First-principles data

We ran r2SCAN+rVV10 on a random substitutional alloy of MoTe₀.₇₃₃Se₁.₂₆₇ (#194) and found that its mixing enthalpy is 15.1 meV/atom, its regular solution parameter Ω is 0.097 eV per shared site, its calculated density is 7.06 g cm⁻³ and its V/V_Vegard − 1 is 1.4 %.